Computed values

1. Na2GeO3 [Cmc21, no. 36]: GW (G0W0@r2SCAN) computed band-gap energy 6.3 eV